{"compound": "orthorhombic TeSeO4", "space_group": "Ima2", "method": "an independent-particle absorption spectrum (r2SCAN, shifted to HSE06's gap)", "birefringence (λ = 589 nm)": 0.326, "refractive index at a wavelength of 589 nm": 2.14, "theoretical absorption onset offset E_onset − Eg [eV]": 0.12}
{"compound": "Pm4Lu2O9", "space_group": "Cm", "method": "r²SCAN", "E_form [eV per atom]": -3.71}
{"compound": "trigonal KAg4F3", "space_group": "P-3m1", "method": "the learned potential PET-MAD, at its own relaxed structure and not DFT's", "volume after relaxation with a machine learning potential [Å³ per atom]": 18.41, "MLIP formation energy (MLIP-relaxed structures) [eV per atom]": -1.329, "ML-potential decomposition energy (negative if stable, all structures relaxed with the same potential) [meV per atom]": 48}
{"compound": "rhombohedral KZn4P3", "space_group": "R-3m", "method": "r²SCAN", "highest hole effective mass in any crystal direction [m₀]": 2.953, "energy separation between the highest and second-highest valence bands at the VBM k-point [eV]": 0.00, "average effective mass of the heavier carrier [m₀]": 0.51}
{"compound": "CrB-type calcium monosilicide", "space_group": "Cmcm", "system": "at 8 GPa", "method": "PBEsol", "remark": "doubtful", "⟨vF⟩ [10⁵ m/s]": 3.415}
{"compound": "trigonal AsTeI", "space_group": "P3m1", "method": "HSE06", "theoretical band-gap energy [eV]": 1.43}
{"compound": "cubic LaPtAs", "space_group": "F-43m", "method": "r2SCAN+D4", "mean atomic volume [Å³ per atom]": 24.0}
{"compound": "SrCaAg2I6", "space_group": "R-3", "method": "r2SCAN+rVV10", "theoretical band-gap energy [eV]": 3.53}